Simulation summary

According to r2SCAN+rVV10 with HSE06 band edges, Pmc21 ScAlN2(010) [wurtzite (10-10)] on P-3m1 Pr2O3(0001) (remark: 4f levels left out) has a VBO (film − the substrate) of 1.73 eV and a CBO (film − the substrate) of 0.741 eV. At the r2SCAN level, the (112) surface of TaCoSi (Pnma) (no spin) shows a γ_surf of 2.77 J/m^2.